Within r2SCAN, Al₃Mn₂₀C₆ [Fm3̄m] is found to have a total spin moment of 0.00 μB/formula unit.